{"formula": "AgZn2InTe4", "sg": "I-4", "xc": "the study of doping limits (r2SCAN+rVV10, against HSE06's band edges)", "p-type doping limit above the valence-band top [eV]": 0.25, "n-type doping limit below the conduction-band bottom [eV]": 0.334}